DFT results

With r²SCAN, we obtain for MnCoRhGe in F-43m (remark: metallic, and in good metals electrons carry most of the heat) a carrier thermal conductivity LσT at 300 K calculated with PBEsol of 46 W m-1 K-1, a K/μ of 2.45, a longitudinal sound velocity of 5.71 km s⁻¹, a transverse sound velocity of 2.93 km s⁻¹, an average sound velocity of 3.29 km s⁻¹, a Debye temperature θD of 418 K and a glass limit of κ_lat of 1.2 W m-1 K-1.
With r2SCAN+rVV10, we obtain for In2BiTe in R-3m (remark: metallic, and in good metals electrons carry most of the heat) an electronic thermal conductivity at 300 K from the Wiedemann–Franz law (r2SCAN) of 31 W m-1 K-1, a K/μ of 2.49, a longitudinal sound velocity of 3.15 km s⁻¹, a transverse sound velocity of 1.61 km s⁻¹, an average sound velocity of 1.80 km s⁻¹, a Debye temperature θD of 173 K and a glass limit of κ_lat of 0.37 W m-1 K-1.
Calculations on Mo8P5 in Pm with r²SCAN (remark: metallic, and in good metals electrons carry most of the heat) yield an electron thermal conductivity ke at 300 K (WF law) of 7.6 W m-1 K-1, a K/μ of 2.04, a longitudinal sound velocity of 6.99 km s⁻¹, a transverse sound velocity of 3.81 km s⁻¹, an average sound velocity of 4.25 km s⁻¹, a Debye temperature θD of 521 K and a glass limit of κ_lat of 1.4 W m-1 K-1.
With r²SCAN, we obtain for DyPdIn in P-62m (remark: metallic, and in good metals electrons carry most of the heat) an electron thermal conductivity ke at 300 K (WF law) of 13 W m-1 K-1, a K/μ of 3.20, a longitudinal sound velocity of 3.73 km s⁻¹, a transverse sound velocity of 1.75 km s⁻¹, an average sound velocity of 1.97 km s⁻¹, a Debye temperature θD of 211 K and a glass limit of κ_lat of 0.52 W m-1 K-1.